TiBr₂Cl [Amm2]
functional: r2SCAN+U+rVV10 shifted to the HSE06 gap
calculated onset above band gap: 0.08 eV
onset of direct absorption at 10 per μm: 3.74 eV
direct absorption at 589 nm: 0.00 per μm
efficiency of an ideal solar cell 0.5 μm thick by direct absorption: 6.7 %

Ga₂AgNb [P4/mmm]
functional: vdW-DF3-opt1
remark: doubtful
mean Fermi velocity: 5.572 10⁵ m/s

PbCdP₂ [I4̄2d]
functional: r2SCAN meta-GGA
shear modulus (Hill average): 26.36 GPa
Young's modulus (Hill average): 68.37 GPa
elastic constant C11: 77.69 GPa
elastic constant C12: 45.44 GPa
elastic constant C13: 45.06 GPa
elastic constant C33: 78.22 GPa

Sn₂Yb₂O₇ pyrochlore, temp. 300 K
functional: r2SCAN meta-GGA
lattice thermal conductivity: 4.4 W/(m K)
isotopically pure lattice thermal conductivity: 4.4 W/(m K)
lattice thermal conductivity in 100 nm grains: 2.6 W/(m K)
lattice thermal diffusivity: 1.7 mm²/s
isochoric heat capacity: 2.59 MJ/(m³ K)
heat capacity weighted anharmonic linewidth percent of frequency: 3.3